Compound & Symmetry & Functional & Result \\
\hline
AlCuSe2 & P3m1 & SevenNet-0 (machine-learned potential) & volume of the conventional unit cell (Z = 1) 89.97 Å³ \\
AlYCu2 & Fm-3m & OFR2 & volume of the conventional unit cell (16 atoms) 260.2 Å³ \\
CdI2-type Te2V & - & PBE+D3(BJ) & volume of the conventional unit cell 69.91 Å³; number of atoms in the cell 3 \\
Al2As3Tl & Cc & r2SCAN+rVV10 & volume of the conventional unit cell (24 atoms) 595.2 Å³ \\
MoTe4Ti & P-6m2 & DFT (LDA) & volume of the conventional unit cell 149.7 Å³; number of atoms in the cell 6 \\
face-centered cubic Cu & - & PBE+D3(BJ) & volume of the conventional unit cell 45.07 Å³; number of atoms in the cell 4 \\
ErO3Sc & R-3 & DFT-r2SCAN & volume of the conventional unit cell (hexagonal axes, 30 atoms) 383.1 Å³ \\
NiSnZr & P-62m & DFT-PBE & volume of the conventional unit cell (Z = 3) 163.3 Å³ \\
CsLaP4O12 & P21 & B3LYP & volume of the conventional unit cell (36 atoms) 612.0 Å³ \\
AgCoTe4 & P2/m & DFT-HSE06 & volume of the conventional unit cell 154.8 Å³; number of atoms in the cell 6 \\
CuPS4Zn & I-4 & DFT-r2SCAN & volume of the conventional unit cell (Z = 2) 278.7 Å³ \\
Al4S4SeTe & Cm & r2SCAN+D3(BJ) & volume of the conventional unit cell (20 atoms) 451.8 Å³ \\